Computed values

SevenNet-l3i5 (machine-learned potential) gives wurtzite BeS an average volume per atom of 15 Å³/atom.
r2SCAN+rVV10 gives In2SeS (P3m1) a splitting of the top two valence bands of 2.83 eV.
PBEsol, for the best-conducting or the mean polarisation predicts that W$_{2}$ScC$_{3}$ (P6$_{3}$/mmc) (wavelength: 633, thickness: 10) (remark: above a zero of ε1 at 1.26 eV that is too damped to count) has an E$_{pl}$ of the lowest plasmon mode (best-conducting or average polarization) of 22.91 eV.
r2SCAN with HSE06 band edges gives N$_\text{O}$ in pre-perovskite TiPbO$_{3}$ (I4/m) (Wyckoff position 8h (0.03, 0.6, 0)) a no. of unpaired e⁻ (charge +1) of 0.00, a no. of unpaired e⁻ (charge 0) of 1 and a no. of unpaired e⁻ (charge -1) of 0.00.
r2SCAN gives Zn$_{4}$CuPdLa$_{2}$ (Amm2) a reflectance (λ = 450 nm) of 56 %, a reflectance (λ = 550 nm) of 62 %, a reflectance (λ = 633 nm) of 59 % and a reflectance (λ = 650 nm) of 58 %.
r2SCAN with HSE06 band edges gives Mo$_\text{Ca}$ in MoCaSr$_{2}$O$_{6}$ (P2$_{1}$/c) (remark: further charges may be stable) a 0–0 transition energy for hole capture starting from charge state +3 of 2.87 eV, a lattice reorganization energy λ (h⁺ capture, initial q = +3) of 0.83 eV, an average phonon energy for hole capture in charge state +3 of 75 meV, a S (Huang–Rhys, lower bound) for h⁺ capture at q = +3 of 11.0, a classical hole capture barrier (q = +3) of 1.26 eV and a peak emission energy E$_{em}$ for hole capture at charge +3 (if radiative) of 2.04 eV.
r2SCAN predicts that PuBiRb$_{2}$O$_{6}$ (Fm$\bar{3}$m) has an average volume per atom of 16 Å³/atom.
TASK gives AuIrZr$_{2}$ (Pmc2$_{1}$) (cell parameters taken from Zr$_{2}$NiAu) a density of states within about 0.2 eV of the Fermi energy of 0.531 states/eV per atom.
r2SCAN gives CaBi3O6 (R-3) a B$_{0}$ of 85 GPa.
PBEsol gives NbTaZr$_{2}$O$_{8}$F$_{2}$ (P2) (+2.25% (001) biaxial strain, out-of-plane dimension fixed) an E$_{strain}$ of 15.29 meV per atom and a direction-averaged in-plane stress σ$_{ip}$ (positive for tension) of 7.758 GPa.
HSE06 + SOC predicts that Pt$_{3}$Li$_{4}$Si (R32) has a thermopower of the undoped material at room temperature assuming DOS-proportional scattering of 10 μV K⁻¹, a thermopower of the undoped material at 600 K assuming DOS-proportional scattering of 21 μV K⁻¹ and a thermopower of the undoped material at 900 K assuming DOS-proportional scattering of 27 μV K⁻¹.
r2SCAN predicts that Fe$_{6}$CaGe$_{6}$ (P6/mmm) has a max. atomic-sphere spin moment m$_{s}$ of 2.55 μB and a stabilization energy of the best altermagnetic state over the best competing magnetic state of -305 meV per magnetic atom.
HSE06 gives P$_{2}$N$_{7}$H$_{12}$Br (P$\bar{1}$) a computed band-gap energy of 6.0 eV.
r2SCAN+rVV10 gives defect chalcopyrite Ga$_{2}$HgTe$_{4}$ (I$\bar{4}$) an average on-site IFC (Hg) of 65 N/m, an average on-site IFC (Ga) of 124 N/m and an average on-site IFC (Te) of 108 N/m.
r2SCAN predicts that RuLa$_{4}$Ge (C2/c) has a Ge 4s PDOS per atom integrated over occupied states of 1.4, an E$_{F}$-referenced center of mass of the occupied Ge 4s partial DOS of -7.95 eV, a Ge 4p PDOS per atom integrated over occupied states of 2.9 and an E$_{F}$-referenced center of mass of the occupied Ge 4p partial DOS of -1.79 eV.
r2SCAN+rVV10 with HSE06 band edges predicts that Eu$_\text{Na}$ in InTm$_{2}$Na$_{3}$Se$_{6}$ (C2/m) (4g position, fractional coordinates 0, 0.33, 0, growth environment where the defect forms most readily) (remark: further charges may be stable) has an E$_{form}$ at the VBM (q = +3) of -0.73 eV, an E$_{form}$ at the VBM (q = +2) of -1.68 eV, an E$_{form}$ at the VBM (q = +1) of -1.11 eV and an E$_{form}$ at the VBM (q = 0) of 1.00 eV.
r2SCAN gives Zr$_{4}$GeC$_{2}$S (P$\bar{6}$m2) a formation energy from the elements of -1.2 eV per atom.
PBEsol gives In$_{4}$BAs$_{4}$Sb (R3m) (at p = 3 GPa) a lowest zone-center optical phonon frequency (negative if imaginary) of 22.90 1/cm.
r2SCAN+rVV10 gives YbCaCs$_{2}$Sb$_{2}$ (P$\bar{4}$m2) a conduction-band effective mass of 0.41 m_0.
HSE06 predicts that BaTi$_{3}$B$_{4}$O$_{12}$ (C2) has a computed min. direct gap of 1.54 eV.
r2SCAN+D3(BJ) gives a sheet of MoNb$_{2}$Se$_{6}$ (C2/m) (1L nanosheet) an energy of cleavage of 0.5 J/m^2.
r2SCAN+D3(BJ) predicts that C$_{10}$H$_{5}$ClO$_{3}$ (P$\bar{1}$) has a computed E$_{g}$^dir of 2.647 eV.
PBEsol predicts that Zn$_{4}$Cu$_{6}$VTa (I4/mmm) (sheared by +3.6% between the [110] and [001] axes) (remark: without LO-TO splitting) has a top zone-centre optical mode of 283 1/cm.
r2SCAN shifted to the HSE06 gap predicts that Al$_{3}$PmSrO$_{7}$ (Cmm2) has a real part of the refractive index for E ∥ a at 589 nm of 1.76, an index of refraction for b-polarized light (589 nm) of 1.72 and a refractive index n$_{c}$ at 589 nm of 1.73.